| compound | space group | method | mass density [g/cc] | E_hull (compound itself excluded from the hull) [meV atom⁻¹] | cohesion energy [eV/atom] |
|---|---|---|---|---|---|
| lead zirconate titanate 50/50 | I4mm | r²SCAN | 7.94 | 31 | 5.92 |